According to r²SCAN+rVV10, the Pd(111)/HfSiO<sub>4</sub>(100) interface (remark: this method failed a lab check: a work of adhesion's change between two substrates) has a work of separation of 1.01 J/m², a work of adhesion (at most twice the metal's surface energy) of 1.01 J/m² and a contact angle of 118 degrees.

According to r²SCAN+rVV10, Hf(0001) (P6<sub>3</sub>/mmc)/NbRh<sub>3</sub>(111) (Pm-3m) has a work of separation of 5.19 J/m², a shortest distance across of 2.55 Å and a contact potential of -0.402 eV.